## BaSrZnO3 (Cmcm)
r2SCAN shifted to the HSE06 gap results
a-axis refractive index at 589 nm: 1.94
RI at 589 nm (along b): 1.90
n (E ∥ c, λ = 589 nm): 1.88

## Li5VO(PO4)2 (Ibam)
r2SCAN+U shifted to the HSE06 gap results
a-axis refractive index at 589 nm: 1.65
RI at 589 nm (along b): 1.66
n (E ∥ c, λ = 589 nm): 2.04